Simulation summary

Ca4ScTe5 [I4/mmm, #139] was studied in r2SCAN+rVV10, where its plasma frequency equals 1.96 eV, its square root of the mean-square Fermi velocity equals 4.17 ×10⁵ m/s, its ρ_0λ product equals 55.2 ×10⁻¹⁶ Ω m², its minimum plasma frequency equals 0.72 eV, its max. plasma freq. equals 2.35 eV and its ρλ along the most favorable axis equals 39.3 ×10⁻¹⁶ Ω m². Within DFT-r2SCAN, Y3AsS6 [Cmc2_1, #36] (remark: has imaginary modes) is found to have a highest longitudinal-optic (LO) polar mode frequency of 375 cm^-1. Within DFT-r2SCAN, SrAl2O4 [P6_3, #173] (at 600 K) is found to have a median MFP of heat-carrying phonons of 0.66 nm, a κ-weighted median phonon speed of 1.8 km s⁻¹ and a median lifetime of the phonons responsible for heat conduction of 0.42 ps. Cl [P21/c] (at 1.5 GPa) was studied in r2SCAN+D3(BJ), where its minimum optical phonon frequency ω_min at the Γ point (imaginary modes negative) equals 83.42 cm^-1. a delafossite PtCoO2(0001)/cubic NaF(100) stack was studied in r2SCAN+rVV10, where its shortest interatomic distance across the interface equals 2.20 angstrom and its interface dipole (ID) equals 2.90 eV. MoRe4N3 [P-6m2, #187] was studied in Meep, on r2SCAN, where its extinction ratio of the wire grid at 365 nm equals 58.9 dB and its transmittance of the wire-grid polariser at a wavelength of 365 nm equals 59 %. Sr6As2PCl3 [C2/m] was studied in r2SCAN+rVV10, where its hole effective mass along the a axis equals 2.6 m_0, its hole eff. mass (b direction) equals 2.6 m_0 and its hole effective mass perpendicular to the ab plane equals 4.6 m_0. ZnBeO2 [Pna21] was studied in DFT-HSE06, where its cell volume per atom equals 9 Å^3/atom. Within DFT-r2SCAN, In2AsSe [P4/mmm] is found to have a crystallographic density D_x of 6.71 g/cm³, a signed distance to the hull of all other phases (positive above) of 122 meV per atom, an E_coh of 2.96 eV/atom and a density of states at the Fermi level of 0.22 per eV per atom. Within r2SCAN+rVV10, C5H4CdN10 [P-1, #2] is found to have a V_zz at the Cd nucleus of -3.59 ×10²¹ V/m² and a η of the EFG at Cd of 0.95. Within SevenNet-0 (machine-learned potential), Mg2GeS4 [Fd-3m] is found to have a bulk modulus B_0 of 69 GPa. Within DFT-r2SCAN, Sr3Ga4 [Cmcm] is found to have a reflectivity (450 nm) of 52 %, a reflectivity (550 nm) of 59 %, a reflectivity (633 nm) of 60 % and a reflectivity (650 nm) of 60 %. Within r2SCAN+rVV10, a tetragonal BaTe3(100)/cubic SrF2(110) stack is found to have a separation work of 0.17 J/m^2, a shortest interatomic distance across the interface of 3.35 angstrom and an interface dipole (ID) of 0.01 eV. BaLaInS4 [P21/m] was studied in r2SCAN+rVV10 (remark: elastically unstable), where its elastic stiffness constant C46 equals -8.7 GPa. Within r2SCAN0, substitutional Na on the Ge site in argutite (GeO2) (1 in 16) is found to have a theoretical width of the largest electronic gap close to E_F of 2.461 eV, a theoretical ε(lowest unoccupied) − ε(highest occupied) of 0.546 eV, a net spin magnetic moment per cell of 3 μ_B and a largest single-site spin moment (m_max) of 0.590 μ_B. In experiments on undoped GeO2 (rutile, P42/mnm), the band gap is 4.68 eV. Y3NiIr [C2/m] was studied in DFT-r2SCAN, where its V_zz at the Ni nucleus equals -2.09 ×10²¹ V/m², its η of the EFG at Ni equals 0.09, its Ni quadrupolar coupling magnitude equals 8.19 MHz and its max. NQR freq. (Ni) equals 4.10 MHz. Within DFT-r2SCAN, SrNi2Si [Pmmn, #59] is found to have a single-axis rms displacement u_rms (Sr, 298 K) of 0.106 angstrom, a single-axis rms displacement u_rms (Ni, 298 K) of 0.086 angstrom and a single-axis rms displacement u_rms (Si, 298 K) of 0.088 angstrom. Within DFT-HSE06, C2H4N4 [Cc, #9] is found to have a theoretical smallest valence-to-conduction band separation at the same k-point of 6.77 eV and a theoretical band gap including spin-orbit coupling of 6.77 eV. Within DFT-r2SCAN, Sr2Bi2O2Se3 [C2/m, #12] is found to have a B/G ratio of 1.99, a longitudinal sound velocity of 3.34 km s⁻¹, a transverse wave speed c_T of 1.83 km s⁻¹, an average speed of sound of 2.04 km s⁻¹, a Debye temperature of 209 K and a minimum lattice thermal conductivity κ_min of 0.46 W/(m·K). Within r2SCAN+rVV10, AsN2Se2 [C2/m, #12] is found to have an imaginary part of the interband dielectric function at 0.5 eV of 0.35, an imaginary part of the interband dielectric function at 0.75 eV of 2.6, an imaginary part of the interband dielectric function at 1 eV of 2.2, an imaginary part of the interband dielectric function at 1.25 eV of 1.8, an imaginary part of the interband dielectric function at 1.5 eV of 4.3 and an imaginary part of the interband dielectric function at 2 eV of 3.5. CsAgAl2Br8 [P-3, #147] was studied in r2SCAN+rVV10, where its theoretical smallest valence-to-conduction band separation at the same k-point equals 3.79 eV. Within DFT-r2SCAN, genthelvite (Zn4Be3Si3O12S) is found to have a total (electronic + ionic) dielectric constant of 6. Within DFT-r2SCAN, CdZn5Se4Te2 [P31m] is found to have a cell volume per atom of 26 Å^3/atom. Within DFT-HSE06, S substituting for Se (5-fold site) in CaY6Se8 [Fm-3m] (12.5% S) is found to have a near-Fermi-level density of states (DOS, window half-width ≈ 0.4 eV) of 0.219 states/eV per atom. Within Stillinger-Weber (force field), Cd2SeTe [P3m1] (remark: without LO-TO splitting) is found to have an ω_max(Γ) of 246 cm^-1. Within rVV10, rock-salt InSe is found to have a ΔE_f of -0.5 eV/atom. When InSe (phase not stated) is measured, the formation enthalpy is -28.2 kcal/mol (298 K, combustion calorimetry). Y6NiS5 [C2/m, #12] was studied in DFT-r2SCAN, where its L* (CIELAB colour) equals 67, its a* value equals 2, its CIELAB b* equals 15 and its CIELAB chroma C* equals 15. Nb5GaAs2 [I4/mcm, #140] was studied in DFT-r2SCAN, where its imaginary part of the interband dielectric function at 3 eV equals 17 and its imaginary part of the interband dielectric function at 5 eV equals 11. Mn4N [Pm-3m] (+3% biaxial strain in the (110) plane) was studied in DFT-HSE06, where its theoretical bandgap energy equals 0.0 eV. WRh3Zn2 [P4/mmm, #123] was studied in DFT-r2SCAN, where its Fermi-level density of states g(E_F) in the presence of SOC equals 0.55 per eV per atom and its E_coh with spin-orbit coupling equals 4.74 eV/atom. Within DFT-r2SCAN, a Zr3Ir/AlAs(001) Schottky junction is found to have an interfacial energy per unit area (γ_int) of -0.12 J/m^2. Within r2SCAN+rVV10, a tetragonal PbTiO3(100)/monoclinic In6S7(100) stack, coincidence cell 2 is found to have a separation work of 0.714 J/m^2, a shortest interatomic distance across the interface of 2.46 angstrom and an interface dipole (ID) of -0.353 eV.